DFT results

ThCr2Si2-type As2BaRh2 in No. 139 by r2SCAN+rVV10 => atomic volume 21.1 A^3/atom
ClGaTe in No. 58 by HSE06 with spin-orbit coupling => calculated energy gap 2.85 eV